Calculated properties

With r2SCAN, we obtain for Cu5Ag3 in P2/m (biaxially strained by +1.5% in the (001) plane) a distance from silver to the furthest atom in its first coordination sphere of 2.833 Å and a perpendicular strain ε⊥ along the (001) normal of -2.088 %.